Calculated properties

compound; symmetry; functional; cell volume [Å³]; number of atoms in the cell; volume per atom [Å³]
trigonal Pd3TeSSe4; #156; r2SCAN+D3(BJ); 179.8; 9; 19.98